Calculated properties

Q: What does PBEsol+SOC give for La2RhIn8 (space group P4/mmm) (remark: doubtful: the average over energy may be far from the value at the Fermi level itself, and can even change the other way)?
A: The density of states N(E) averaged over approximately EF ± 0.4 eV is 0.420 states/eV per atom.

Q: What does GGA-PBEsol give for HfTiW4N2 (space group P21/m) (2 + 2 superlattice)?
A: The density of states N(E) averaged over approximately EF ± 0.4 eV is 0.581 states/eV per atom.

Q: What does GGA-PBEsol give for Rh at the Co position (next to 9 Co and 3 Fe) in intermetallic Fe2Co3Ni2 (space group No. 160) (8.33% Rh-doped)?
A: The density of states N(E) averaged over approximately EF ± 0.4 eV is 1.220 states/eV per atom, the spin polarization ratio near the Fermi energy is -39.29 %, the net magnetic moment of the simulation cell (spin only) is 43.36 μ_B and the maximum local spin moment is 2.497 μ_B.

Q: What does r2SCAN meta-GGA give for Ta at the Ti position in Ti2Rh5Si (titanium rhodium silicide) (space group No. 55) (12.5% Ta-doped)?
A: The density of states N(E) averaged over approximately EF ± 0.4 eV is 0.361 states/eV per atom.

Q: What does r2SCAN+D3(BJ)+SOC give for La4Y2Ge3Se3 (space group No. 12)?
A: The density of states N(E) averaged over approximately EF ± 0.4 eV is 0.313 states/eV per atom.

Q: What does optPBE-vdW give for Zn2CdGe3As6 (space group C2)?
A: The density of states N(E) averaged over approximately EF ± 0.4 eV is 0.173 states/eV per atom.

Q: What does mBEEF give for Ti4GeN2 (space group No. 63) (uniaxial strain ∥ [100]: +3%)?
A: The density of states N(E) averaged over approximately EF ± 0.4 eV is 0.463 states/eV per atom.

Task: estimate the r2SCAN meta-GGA result for intermetallic Sc14HfTi (space group No. 38).
Answer: density of states N(E) averaged over approximately EF ± 0.4 eV 1.552 states/eV per atom

Q: What does HISS give for a neutral Ir-on-Mg antisite in Mg3Y3IrCuZn (space group P3) (27-atom cell)?
A: The density of states N(E) averaged over approximately EF ± 0.4 eV is 0.591 states/eV per atom.

Q: What does GGA-PBEsol give for a neutral Au interstitial in AuSnSb (space group F-43m) (24-atom cell)?
A: The density of states N(E) averaged over approximately EF ± 0.4 eV is 0.373 states/eV per atom.

Task: estimate the GGA-PBEsol result for Hg at the In position (2-fold site) in intermetallic IrIn3 (space group No. 136) (substituted fraction x = 1/24).
Answer: density of states N(E) averaged over approximately EF ± 0.4 eV 0.327 states/eV per atom

Task: estimate the rVV10 result for Pd3Nb6S16Br2 (space group No. 1) (middle one of the dopant pairs).
Answer: density of states N(E) averaged over approximately EF ± 0.4 eV 0.250 states/eV per atom

Task: estimate the r2SCAN+D3(BJ) result for Ag at the Mo position in intermetallic MoAl5 (space group No. 167) (12.5% Ag-doped).
Answer: density of states N(E) averaged over approximately EF ± 0.4 eV 0.291 states/eV per atom

Task: estimate the GGA-PBEsol result for Sr3TiAl2O9 (strontium titanium aluminum oxide) (space group No. 164) (uniaxially strained by +3% along [0001], zero transverse strain).
Answer: density of states N(E) averaged over approximately EF ± 0.4 eV 0.566 states/eV per atom, E_strain 8.635 meV atom⁻¹ and axial stress under uniaxial loading (tensile positive) 8.411 GPa

Task: estimate the optB88-vdW result for a neutral Nb-on-Pd antisite in NbPdGe (space group P-62m) (27-atom cell).
Answer: density of states N(E) averaged over approximately EF ± 0.4 eV 0.654 states/eV per atom

Q: What does GGA-PBEsol give for In at the Ga position (next to 1 N) in Ga3N2P (space group No. 156) (substituted fraction x = 1/12)?
A: The density of states N(E) averaged over approximately EF ± 0.4 eV is 0.096 states/eV per atom.